Computed values

Task: estimate the r2SCAN meta-GGA result for Ba2Au3In5 (Ibam).
Answer: plasma energy ħω_p 3.84 eV, RMS Fermi velocity 5.54 ×10⁵ m/s, resistivity–mean free path product (ρλ) 20.2 ×10⁻¹⁶ Ω m², ħω_p,min 3.32 eV, maximum Drude plasma frequency 4.10 eV and best-axis ρλ 16.5 ×10⁻¹⁶ Ω m²